DFT results

HgZn3S4 [P-43m] / r2SCAN + SOC / intrinsic electrical conductivity divided by the relaxation time at 900 K 0.00018 ×10¹⁸ per Ω m s
Ca3GeO [Pnma] / r2SCAN + SOC (remark: The undoped crystal's own electrons and holes change the coefficient by 10 μV/K or more up to 10¹⁸ per cm³ at 600 K and up to 10¹⁹ at 900 K, and the second set's often at heavier doping and lower temperature too. Those values hang on the gap, and on giving electrons and holes the same relaxation time. r2SCAN usually makes a gap too narrow. HSE06 gives these bands a gap of 0.65 eV) / intrinsic electrical conductivity divided by the relaxation time at 600 K 0.094 ×10¹⁸ per Ω m s / intrinsic electrical conductivity divided by the relaxation time at 900 K 0.62 ×10¹⁸ per Ω m s
Sr5P3F [P63/mcm] / r2SCAN + SOC / intrinsic electrical conductivity divided by the relaxation time at 900 K 0.0046 ×10¹⁸ per Ω m s
Re2SbO6 [C2/c] / r2SCAN + SOC (remark: The undoped crystal's own electrons and holes change the coefficient by 10 μV/K or more up to 10²¹ per cm³ at 300 K, up to 10²¹ at 600 K and up to 10²¹ at 900 K, and the second set's often at heavier doping and lower temperature too. Those values, of which some even have their sign reversed, hang on the overlap, and on giving electrons and holes the same relaxation time. r2SCAN can close a real gap. HSE06 gives these bands no gap) / σ3/τ (undoped, 300 K) 7.4 ×10¹⁸ per Ω m s / σ3/τ (undoped, 600 K) 7.5 ×10¹⁸ per Ω m s / σ3/τ (undoped, 900 K) 7.7 ×10¹⁸ per Ω m s
CuPtGaO4 [Imma] / r2SCAN + SOC (remark: The undoped crystal's own electrons and holes change the coefficient by 10 μV/K or more up to 10¹⁹ per cm³ at 600 K and up to 10²⁰ at 900 K, and the second set's often at heavier doping and lower temperature too. Those values, of which some even have their sign reversed, hang on the gap, and on giving electrons and holes the same relaxation time. r2SCAN usually makes a gap too narrow. HSE06 gives these bands a gap of 1.43 eV; The holes are so heavy that they may hop rather than move in bands, which the calculation assumes) / intrinsic a-axis conductivity normalised by the relaxation time τ at 300 K 0.00037 ×10¹⁸ per Ω m s / intrinsic a-axis conductivity normalised by the relaxation time τ at 600 K 0.12 ×10¹⁸ per Ω m s / intrinsic a-axis conductivity normalised by the relaxation time τ at 900 K 1.1 ×10¹⁸ per Ω m s / σbb/τ at zero doping and T = 300 K 0.00021 ×10¹⁸ per Ω m s / σbb/τ at zero doping and T = 600 K 0.076 ×10¹⁸ per Ω m s / σbb/τ at zero doping and T = 900 K 0.73 ×10¹⁸ per Ω m s
Dy2O2Te [I4/mmm] / r2SCAN + SOC / intrinsic a-axis conductivity normalised by the relaxation time τ at 900 K 0.0070 ×10¹⁸ per Ω m s / intrinsic σ/τ along c at 900 K 0.00030 ×10¹⁸ per Ω m s
Y2Se2S [Cmcm] / r2SCAN + SOC (remark: The undoped crystal's own electrons and holes change the coefficient by 10 μV/K or more up to 10¹⁸ per cm³ at 900 K, and the second set's often at heavier doping and lower temperature too. Those values hang on the gap, and on giving electrons and holes the same relaxation time. r2SCAN usually makes a gap too narrow. HSE06 gives these bands a gap of 1.27 eV) / intrinsic a-axis conductivity normalised by the relaxation time τ at 600 K 0.00062 ×10¹⁸ per Ω m s / intrinsic a-axis conductivity normalised by the relaxation time τ at 900 K 0.020 ×10¹⁸ per Ω m s / σbb/τ at zero doping and T = 600 K 0.00049 ×10¹⁸ per Ω m s / σbb/τ at zero doping and T = 900 K 0.016 ×10¹⁸ per Ω m s / intrinsic σ/τ along c at 600 K 0.00081 ×10¹⁸ per Ω m s / intrinsic σ/τ along c at 900 K 0.025 ×10¹⁸ per Ω m s
Ge4Se3S [P-1] / HSE06 + SOC / σ/τ in the direction of maximum conductivity at zero doping and T = 900 K 0.0035 ×10¹⁸ per Ω m s / electrical conductivity divided by relaxation time (undoped, second-best conducting axis, 900 K) 0.0018 ×10¹⁸ per Ω m s / σ3/τ (undoped, 900 K) 0.0014 ×10¹⁸ per Ω m s